Computed values

| compound | space group | case | method | remark | result | lab value |
|---|---|---|---|---|---|---|
| B$_2$CTe | #122 | - | PET-OMAD-S (machine-learned potential) | - | lowest optical phonon at the zone centre (negative if imaginary) 178.8 cm⁻¹; mean linear thermal expansion coefficient at 300 K 3.500 10⁻⁶/K; thermal expansion coefficient across the c axis at 300 K 2.876 10⁻⁶/K; thermal expansion coefficient along the c axis at 300 K 4.747 10⁻⁶/K; mean Grüneisen parameter at 300 K 0.814; heat capacity at constant pressure at 300 K 62.92 J/(mol K) | - |
| Sc2TiPtN | P4/mmm | - | r²SCAN | - | energy above hull 105 meV/atom; cohesive energy 6.01 eV/atom; states at Fermi level 0.52 per eV per atom; unenhanced Sommerfeld coefficient 6.15 mJ/(mol K²); density 7.45 g/cm³; formation energy with spin-orbit coupling -1.364 eV/atom | - |
| Ba$_6$Sb$_2$NSe | #14 | - | r²SCAN+rVV10 | - | energy above hull 100 meV/atom; cohesive energy 3.93 eV/atom; states at Fermi level 0.38 per eV per atom; unenhanced Sommerfeld coefficient 8.9 mJ/(mol K²); density 5.09 g/cm³; formation energy with spin-orbit coupling -1.284 eV/atom | - |
| Hf$_{0.48}$Y$_{0.2}$Al$_{0.17}$La$_{0.15}$O$_{1.74}$ glass | - | - | r²SCAN+rVV10 | a learned potential made the glass | vibrational entropy at 300 K 2.45 k_B per atom; zero-point energy 66.9 meV/atom | - |
| HfPd$_3$Al$_2$ | #164 | - | r²SCAN | - | energy above hull 35 meV/atom; cohesive energy 5.14 eV/atom; states at Fermi level 0.39 per eV per atom; unenhanced Sommerfeld coefficient 5.52 mJ/(mol K²); density 9.77 g/cm³; formation energy with spin-orbit coupling -0.830 eV/atom | - |
| La$_3$RuSn$_2$ | #62 | - | r²SCAN | - | energy above hull 27 meV/atom; cohesive energy 4.83 eV/atom; states at Fermi level 0.69 per eV per atom; unenhanced Sommerfeld coefficient 9.78 mJ/(mol K²); density 6.91 g/cm³; formation energy with spin-orbit coupling -0.733 eV/atom | - |
| Sm$_3$Zn$_{11}$ | #71 | - | r²SCAN | - | energy above hull 1 meV/atom; states at Fermi level 0.44 per eV per atom; unenhanced Sommerfeld coefficient 14.4 mJ/(mol K²); density 7.73 g/cm³ | - |
| Pd3Ag3Au2 | Pmmm | - | r²SCAN | - | energy above hull 0.0 meV/atom; cohesive energy 3.58 eV/atom; states at Fermi level 0.32 per eV per atom; unenhanced Sommerfeld coefficient 6.00 mJ/(mol K²); density 13.15 g/cm³; formation energy with spin-orbit coupling -0.115 eV/atom | - |
| Y$_2$Ni$_2$Au | #65 | - | PBEsol+DMFT | - | electronic heat capacity coefficient γ 10.415 mJ/(mol K²) | - |
| AgPt2S3 | P-3m1 | element: Ag | r²SCAN, harmonic, at constant volume | - | harmonic heat capacity at 298 K by r2SCAN 135.0 J/(mol K) | - |
| MoGaSb | #107 | - | PBEsol+DMFT | - | electronic heat capacity coefficient γ 1.071 mJ/(mol K²) | - |
| Cu4Al with Au on 6 of 16 Cu sites | - | - | r²SCAN | - | volume change on forming from the elements -1.87 %; heat of formation -0.1978 eV/atom; energy above competing phases -0.0070 eV/atom | - |
| YbCu$_3$Mn$_4$O$_{12}$ | #204 | - | r²SCAN+U | - | energy above hull 14 meV/atom; states at Fermi level 0.31 per eV per atom; unenhanced Sommerfeld coefficient 14.8 mJ/(mol K²); density 6.76 g/cm³; formation energy with spin-orbit coupling -1.792 eV/atom | - |
| AuCr$_2$Se$_4$ | #227 | - | r²SCAN | - | isochoric heat capacity (50 K) 56.0 J/(mol K); isochoric heat capacity (100 K) 114.1 J/(mol K); isochoric heat capacity (200 K) 154.7 J/(mol K); isochoric heat capacity (298 K) 165.2 J/(mol K); isochoric heat capacity (600 K) 172.2 J/(mol K); isochoric heat capacity (1000 K) 173.6 J/(mol K) | - |
| HfTiCu3 | P4/nmm | - | r²SCAN | - | energy above hull 34 meV/atom; cohesive energy 4.68 eV/atom; states at Fermi level 0.29 per eV per atom; unenhanced Sommerfeld coefficient 3.40 mJ/(mol K²); density 9.50 g/cm³; formation energy with spin-orbit coupling -0.133 eV/atom | - |
| Y8Ru3Au2 | Cmmm | - | r²SCAN | - | energy above hull 66 meV/atom; cohesive energy 4.98 eV/atom; states at Fermi level 0.68 per eV per atom; unenhanced Sommerfeld coefficient 20.9 mJ/(mol K²); density 7.09 g/cm³; formation energy with spin-orbit coupling -0.480 eV/atom | - |
| Co | P6/mmm | - | r²SCAN | - | energy above hull 102 meV/atom; cohesive energy 4.63 eV/atom; states at Fermi level 0.74 per eV per atom; unenhanced Sommerfeld coefficient 1.74 mJ/(mol K²); density 9.06 g/cm³ | Co (P63/mmc): cohesive energy = 424 kJ/mol (enthalpy of sublimation), Sommerfeld coefficient = 4.73 mJ/(mol K²) (low-temperature specific heat), density = 8862 kg/m³ (300 K) |
| Y$_2$NiZn$_{16}$ | #160 | - | r²SCAN+DMFT at 600 K with a fixed double counting | - | magnetic ions' share of the states at the poorer edge of the gap by DMFT, taken as 0 if there is no gap or a wide band sets it 0.00 %; electronic heat capacity coefficient by DMFT 15 mJ/(mol K²) | - |
| LaYRh$_2$Ge$_4$ | #71 | - | r²SCAN | - | energy above hull 0.0 meV/atom; cohesive energy 5.23 eV/atom; states at Fermi level 0.32 per eV per atom; unenhanced Sommerfeld coefficient 6.00 mJ/(mol K²); density 7.68 g/cm³ | - |
| CaB2C2 | I4/mcm | - | r²SCAN+rVV10, harmonic, at constant volume | - | harmonic heat capacity at 298 K by r2SCAN 67.5 J/(mol K) | - |
| Tl4AgF12 | I4/mmm | - | r²SCAN | - | energy above hull 62 meV/atom; cohesive energy 3.14 eV/atom; states at Fermi level 0.07 per eV per atom; unenhanced Sommerfeld coefficient 2.9 mJ/(mol K²); density 6.22 g/cm³; formation energy with spin-orbit coupling -1.826 eV/atom | - |
| Cu$_3$GeSe$_2$S$_2$ | #42 | - | r²SCAN | - | energy above hull 5 meV/atom; cohesive energy 3.68 eV/atom; states at Fermi level 0.56 per eV per atom; unenhanced Sommerfeld coefficient 10.48 mJ/(mol K²); density 5.18 g/cm³ | - |
| Co$_{74}$Ga$_5$P$_{21}$ glass | - | - | r²SCAN | a learned potential made the glass | vibrational entropy at 300 K 3.37 k_B per atom; zero-point energy 40.9 meV/atom | - |
| Cs$_2$MgFe(CN)$_6$ | #225 | - | r²SCAN | - | vibrational entropy (50 K) 67 J/(mol K); vibrational entropy (100 K) 147 J/(mol K); vibrational entropy (200 K) 277 J/(mol K); vibrational entropy (298 K) 381 J/(mol K); vibrational entropy (600 K) 598 J/(mol K); vibrational entropy (1000 K) 779 J/(mol K) | - |
| VPt | P4/mmm | - | PET-OMAD-S (machine-learned potential) | - | entropy at 298.15 K 62.44 J/(mol K) | - |
| La$_3$Au$_8$Sn$_3$ | #71 | - | r²SCAN | - | energy above hull 58 meV/atom; cohesive energy 4.14 eV/atom; states at Fermi level 0.41 per eV per atom; unenhanced Sommerfeld coefficient 13.3 mJ/(mol K²); density 12.04 g/cm³; formation energy with spin-orbit coupling -0.657 eV/atom | - |
| MgAg$_2$Ga$_2$ | #12 | - | r²SCAN | - | energy above hull 71 meV/atom; cohesive energy 2.66 eV/atom; states at Fermi level 0.31 per eV per atom; unenhanced Sommerfeld coefficient 3.60 mJ/(mol K²); density 7.17 g/cm³ | - |
| CaCo2P2 | I4/mmm | - | r²SCAN | - | energy above hull 0.0 meV/atom; cohesive energy 4.52 eV/atom; states at Fermi level 0.44 per eV per atom; unenhanced Sommerfeld coefficient 5.15 mJ/(mol K²); density 5.20 g/cm³ | - |
| ScHfPt$_4$In$_2$ | #187 | - | r²SCAN | - | energy above hull 50 meV/atom; cohesive energy 5.70 eV/atom; states at Fermi level 0.55 per eV per atom; unenhanced Sommerfeld coefficient 10.40 mJ/(mol K²); density 13.77 g/cm³; formation energy with spin-orbit coupling -0.936 eV/atom | - |
| MoMn$_5$ | #216 | - | r²SCAN | - | energy above hull 145 meV/atom; cohesive energy 3.48 eV/atom; states at Fermi level 0.75 per eV per atom; unenhanced Sommerfeld coefficient 10.62 mJ/(mol K²); density 7.90 g/cm³ | - |
| Mg2TiGeO6 | R3 | - | r²SCAN | - | mean linear thermal expansion coefficient at 300 K 7.338 10⁻⁶/K; mean Grüneisen parameter at 300 K 1.355; heat capacity at constant pressure at 300 K 180.7 J/(mol K); entropy at 298.15 K 141.9 J/(mol K) | - |
| NbB$_{12}$ | #225 | - | PBEsol+DMFT | - | electronic heat capacity coefficient γ 4.41 mJ/(mol K²) | - |